Computed values

| Crystal | Symmetry | Method | Remark | Formation energy [eV per atom] |
|---|---|---|---|---|
| Y₄CuIn₃ | P4/mmm | r2SCAN | - | -0.52 |
| Ta₂WSiC₄ | P3m1 | MS-B86bl | doubtful: it includes the strain energy of another functional's geometry | 0.24 |
| CdMoSbO₆ | P4₂nm | r2SCAN+U | - | -1.71 |
| Cd₅HgO₆ | C2/m | r2SCAN | - | -1.08 |
| Rh₂Co | P-3m1 | r2SCAN | - | 0.04 |
| ordered Hg₀.₅Cd₀.₅As₂ | C222₁ | r2SCAN+rVV10 | - | -0.05 |
| BaAu₂Ga | R-3m | PBEsol | - | -0.55 |
| Rb₃AuBr₂ | Immm | r2SCAN | - | -1.47 |
| LaPdIn | P-62m | r2SCAN | - | -0.89 |
| KYMnWO₆ | P2₁ | r2SCAN | - | -2.69 |
| RbAcTa2O7 | P4/mmm | r2SCAN | - | -3.22 |
| RbSrScF₆ | Imma | r2SCAN | - | -3.95 |
| Sc3AuGa3Si2 | P-62m | r2SCAN | - | -0.65 |
| Sc2Pd2Zn | Immm | r2SCAN | - | -0.76 |
| Ti₃S₄Se₂ | Cm | rVV10 | - | -1.33 |
| Sr₂MgGa₃ | Cm | PBEsol | - | -0.41 |